Computed values

* ordered AgTe0.5Se0.5S (space group #9): r2SCAN+rVV10 shifted to the HSE06 gap refractive index (589 nm, nearly ⊥ ab plane) 3.61, n(589 nm) at 3° from the a axis 3.99, real part of the refractive index for E ∥ b at 589 nm 4.11
* mullite-type Bi2Fe4O9: r2SCAN+U shifted to the HSE06 gap na(589 nm) 2.29, real part of the refractive index for E ∥ b at 589 nm 2.28, refractive index nc at 589 nm 2.23
* thortveitite-type Ni2As2O7: r2SCAN+U shifted to the HSE06 gap n(589 nm) at 27° from c 1.87, n(589 nm) at 39° from the a axis 1.88, real part of the refractive index for E ∥ b at 589 nm 1.89
* Na2AgNiBr6 (space group #1): r2SCAN+U+rVV10 shifted to the HSE06 gap n(589 nm) at 25° from the a axis 1.23, n(589 nm) at 7° from c 1.73, index of refraction at 589 nm along a principal axis tilted 61° from b 1.88